Simulation summary

Compound & Symmetry & Functional & Result \\
\hline
monoclinic Ti$_8$NbMo$_2$ & C2/m & DFT (r2SCAN) & unit cell volume (22 atoms) 371.6 Å³ \\
orthorhombic Zn$_4$S$_3$Se & Pmm2 & DFT-PBEsol & unit cell volume (8 atoms) 159.6 Å³ \\